DFT results

## Pb4ZnS3Se2 (space group I4mm)
DFT-HSE06 results
mean atomic volume: 26 Å^3/atom